Calculated properties

- BaIrIn2 (Cmcm): DFT (r2SCAN) permittivity at 633 nm (ε1) -3.4, permittivity at 633 nm (ε2) 14
- tetragonal spinel LiZnNbO4 (P4322): B3LYP calculated band gap 4.9 eV